Calculated properties

Compound; Space group; Functional; Magnetization M [Bohr magnetons per atom]
La3ZnGa2; P-3m1; r²SCAN; 0.00
NbMnSi; Pnma; r²SCAN; 0.71
TcPO5; C2/c; r²SCAN; 0.00
InAl2GeO6; R-3; r2SCAN+U; 0.00